crystal & space group & functional & average volume per atom [Å^3/atom] \\
\hline
Ni$_2$ZnAl & P4/mmm, #123 & r2SCAN & 11.7 \\
Co4SiGe & Pmc21 & PBEsol & 10.7 \\
magnesium dicarbide & C2/m, #12 & r2SCAN & 12.0 \\
BaSrRhGe & R3m, #160 & PBEsol & 33.8 \\